Simulation summary

Task: estimate the r²SCAN+rVV10 result for indium telluride chloride (InTeCl) (space group P6_3mc).
Answer: cell volume V (6 atoms) 184.8 Å³ and volume per atom 30.79 Å³